formula & symmetry & theory & result \\
\hline
Rb2MgH4 & I4/mmm & r2SCAN+D4 & unit cell volume (Z = 2) 238.0 Å³ \\
Sn2GeSe6 & R-3 & rev-vdW-DF2 & volume of the conventional unit cell (hexagonal axes, 27 atoms) 677.0 Å³ \\
Sr16RuSi7O32 & P1 & r2SCAN0 & cell volume V (56 atoms) 781.8 Å³ \\
WMoO6 & P21/m & r2SCAN+U & volume of the unit cell (16 atoms) 206.7 Å³ \\
FeCoSi2 & P21 & PBE & unit cell volume 88.08 Å³; number of formula units Z 2; volume per atom 11.01 Å³ \\
Mo4S5Te2Se & Pm & PET-MAD-S 1.6+D3(BJ) (machine-learned potential) & conventional cell volume 240.6 Å³; number of atoms in the cell 12 \\
CuAuCdSnTe4 & I-4 & r2SCAN+rVV10 & volume of the unit cell (16 atoms) 497.8 Å³ \\
CdSeO3 & Pnma & PBE & conventional cell volume 285.8 Å³; number of formula units Z 4 \\
Na2TlInI4 & P2/m & LDA & volume of the unit cell 280.8 Å³; number of atoms in the cell 8 \\
orthorhombic CsPbBr3 & Pnma & PBEsol & conventional cell volume (Z = 4) 734.7 Å³; volume per atom 36.73 Å³ \\
Cs2CdNp2S6 & C2/m & r2SCAN+rVV10 & unit cell volume 675.6 Å³; number of formula units Z 2 \\
In2GaBAlSb5 & C2 & r2SCAN & unit cell volume (40 atoms) 1156 Å³ \\
PdNiAu6 & I4/mmm & PBEsol & unit cell volume 253.7 Å³; number of formula units Z 2; volume per atom 15.86 Å³ \\
NiP2O7 & P21 & r2SCAN+U & cell volume (20 atoms) 226.8 Å³ \\
V3Pb & P63/mmc & PET-OMat-S (machine-learned potential) & unit cell volume 131.7 Å³; number of formula units Z 2 \\
CsScF3 & R-3m & r2SCAN+rVV10 & unit cell volume (hexagonal axes, Z = 3) 249.7 Å³; volume per atom 16.65 Å³ \\